Calculated properties

hexagonal lithium zinc antimonide, (10-10) facet by DFT-r2SCAN (remark: perhaps lowered by a distortion) -> surface energy 0.50 J/m2
InBi2AgS5 (Cmc2_1, No. 36), In_Bi center, site 4a at 0 0.35 0.28 by DFT-HSE06 (remark: further charges may be stable) -> transition level above valence band (0/-1) 1.05 eV, transition level below conduction band (0/-1) 0.81 eV, transition level above valence band (-1/-2) 1.12 eV, transition level below conduction band (-1/-2) 0.75 eV
silicon diselenide (SiSe2) (I-42d, No. 122) by DFT-HSE06 -> electronic permittivity 5.82, refractive index 2.41, birefringence 0.016, reflectance below the gap 0.171, electronic polarisability 11.3 Å³ per formula unit
MgRaAsH (P3m1, No. 156) by DFT-PBEsol -> elastic constant C13 23.75 GPa, elastic constant C33 42.25 GPa, elastic constant C44 32.74 GPa, Poisson's ratio (Hill average) 0.232, longitudinal speed of sound in a polycrystal 3.588 km/s, transverse speed of sound in a polycrystal 2.120 km/s
bismuth tantalate (BiTaO4) (I4_1/a, No. 88) by DFT-r2SCAN (remark: has imaginary modes) -> most imaginary phonon frequency -28 cm-1, highest phonon frequency 823 cm-1
γ-palladium(II) chloride by r²SCAN+rVV10 -> mean phonon frequency (Pd) 155 cm-1, mean phonon frequency (Cl) 217 cm-1
BaY2ZnSe5 (I4/mcm) by DFT-HSE06 -> formation energy -1.84 eV/atom
Cd2Ge2As3P (C2, No. 5), at 600 K by r²SCAN+rVV10 -> median free path (heat carriers) 93 nm, median speed (heat carriers) 2.3 km/s, median lifetime (heat carriers) 36 ps
lanthanum tantalate (LaTaO4) (I4_1/a, No. 88) by DFT-HSE06 -> computed least direct gap 6.53 eV, computed band gap with spin-orbit coupling 6.35 eV, computed least direct gap with spin-orbit coupling 6.51 eV
copper niobium selenide (100) (P-43m) on silicon(100) (Fd-3m) by r²SCAN+rVV10 with HSE06 band edges -> valence offset (film less substrate) -0.69 eV, conduction offset (film less substrate) 0.34 eV
Fe2Mn2N (P4/mmm, No. 123) by DFT (LDA) (remark: doubtful: it includes the strain energy of another functional's geometry) -> energy of mixing from Mn4N and Fe4N in the Pm-3m structure -48.83 meV/atom
OsU2C2 (I4/mmm, No. 139) by DFT (LDA) -> lowest optical phonon at the zone centre (negative if imaginary) 95.34 cm⁻¹
PtRhSbO6 (P-31c) by DFT-r2SCAN -> electron density of states mass 5.7 m_e, effective density of conduction states at 300 K 3.4e+20 per cm³, distance to the next conduction band 0.00 eV, hole mass 2.4 m_e, hole density of states mass 3.6 m_e, effective density of valence states at 300 K 1.7e+20 per cm³
monoclinic zirconia (P2_1/c, No. 14), Zr-site vanadium by r²SCAN, against HSE06's band edges -> defect's donor level, below the conduction-band bottom 3.08 eV, depth of V's deepest level 2.45 eV, defect's acceptor level, above the valence-band top 2.75 eV
W8TiTa (P-1, No. 2) by rev-vdW-DF2 -> volume 16.0 Å³/atom
Rh4GeAs3 (Pm) by DFT-r2SCAN -> mean Bader basin volume (Rh) 15.6 Å³, mean Bader basin volume (Ge) 14.0 Å³, mean Bader basin volume (As) 15.7 Å³